Simulation summary

YAg2Al2 (space group I4/mmm, No. 139) by PBEsol+SOC → unit cell volume (Z = 2) 195.5 Å³
AlInSi2S6 (space group Cm) by DFT (LDA) → cell volume (20 atoms) 400.0 Å³
K2LiAs (space group Cmcm, No. 63) by DFT-r2SCAN → unit cell volume 484.8 Å³, number of formula units Z 4, volume per atom 30.30 Å³
Fr4ZnAs2 (space group R-3m, No. 166) by PET-MAD-S 1.6+D3(BJ) (machine-learned potential) → unit cell volume (hexagonal axes) 943.9 Å³, number of formula units Z 3, volume per atom 44.95 Å³
BaUTe6 (space group P2_1/c, No. 14) by r2SCAN+rVV10 → unit cell volume (Z = 4) 1100 Å³, volume per atom 34.36 Å³
Co6PdPtSi8 (space group R3, No. 146) by DFT-PBEsol → volume of the unit cell (hexagonal axes, Z = 3) 548.1 Å³
SnS2 (space group Ibam, No. 72) by DFT (LDA) → conventional cell volume 325.8 Å³, number of atoms in the cell 12, volume per atom 27.15 Å³
ordered Ge0.5Sn0.5Te0.25S0.25Se0.5 (space group Cm, No. 8) by r2SCAN+rVV10 → volume of the conventional unit cell 419.8 Å³, number of atoms in the cell 16
SrCu4As2 (space group R-3m, No. 166) by DFT-r2SCAN → conventional cell volume (hexagonal axes, Z = 3) 353.4 Å³
beta-CuAlO2 by DFT-PBEsol → cell volume V (16 atoms) 174.5 Å³, volume per atom 10.91 Å³
Rb4Mn3Cl12 (space group Cmmm) by DFT-PBE → volume of the conventional unit cell 1059 Å³, number of formula units Z 2
MnBeGe (space group P63/mmc) by DFT-r2SCAN → unit cell volume (Z = 2) 77.10 Å³